Si3Ge3N8 (space group R-3m) / DFT (PBEsol) / mean electron mass 0.33 m_e
Fr2PuCl6 (space group P-3m1) / r²SCAN+rVV10 / mean electron mass 39.00 m_e